Simulation summary

When Ca3Cu2O5 (Immm, #71) is calculated with r2SCAN meta-GGA, the mean-field critical temperature is 461 K, the Curie–Weiss temperature is -319 K, the magnon bandwidth is 460 meV and the maximum magnon propagation speed is 220 km/s. When KMo2O2Cl6 (C2/m) is calculated with r2SCAN meta-GGA, the mean-field critical temperature is 464 K, the Curie–Weiss temperature is 449 K, the magnon bandwidth is 286 meV and the lowest spin-wave speed c_min is 1.8 km/s. We ran r2SCAN meta-GGA on RbMnAs (P4/nmm) and found that its mean-field critical temperature is 1020 K, its Curie–Weiss temperature is -1750 K, its magnon bandwidth is 115 meV and its lowest spin-wave speed c_min is 9.9 km/s. When V4FeRu (P4/mmm) is calculated with r2SCAN meta-GGA, the mean-field critical temperature is 1450 K, the Curie–Weiss temperature is -1800 K and the magnon bandwidth is 615 meV. When Cs2CoO3 (Cmce, #64) is calculated with r2SCAN meta-GGA, the mean-field critical temperature is 1020 K, the Curie–Weiss temperature is -1040 K, the magnon bandwidth is 115 meV, the maximum magnon propagation speed is 52 km/s and the lowest spin-wave speed c_min is 3.5 km/s. When MnF4 (P42/mnm) is calculated with r²SCAN+U+rVV10, the mean-field critical temperature is 21 K, the Curie–Weiss temperature is -20 K, the magnon bandwidth is 3.5 meV, the maximum magnon propagation speed is 1.3 km/s and the lowest spin-wave speed c_min is 0.09 km/s. When MnF4 (amorphous) is measured, the Curie-Weiss temperature is -10 K (90 to 295 K, magnetic susceptibility). When CaV4O10 (Pmm2) is calculated with r²SCAN+U, the mean-field critical temperature is 91 K, the Curie–Weiss temperature is -97 K, the magnon bandwidth is 39 meV and the maximum magnon propagation speed is 13 km/s. We ran r²SCAN+U on CuTaO3F (P-1) and found that its mean-field critical temperature is 26 K, its Curie–Weiss temperature is 12 K, its magnon bandwidth is 23 meV, its maximum magnon propagation speed is 3.7 km/s and its lowest spin-wave speed c_min is 0.21 km/s. We ran r²SCAN+U on CaCo2(P2O7)2 (P1, #1) and found that its mean-field critical temperature is 72 K, its Curie–Weiss temperature is -92 K, its magnon bandwidth is 11 meV and its maximum magnon propagation speed is 6.4 km/s. We ran r2SCAN meta-GGA on La8Co4In (C2/m, #12) and found that its mean-field critical temperature is 185 K and its Curie–Weiss temperature is 185 K. We ran r2SCAN meta-GGA on BaIn(AsO4)2 (C2/m, #12) and found that its mean-field critical temperature is 274 K, its Curie–Weiss temperature is 274 K and its magnon bandwidth is 560 meV. We ran r2SCAN meta-GGA on BaV2P2 (I4/mmm, #139) and found that its mean-field critical temperature is 286 K, its Curie–Weiss temperature is -399 K, its magnon bandwidth is 211 meV and its lowest spin-wave speed c_min is 45 km/s.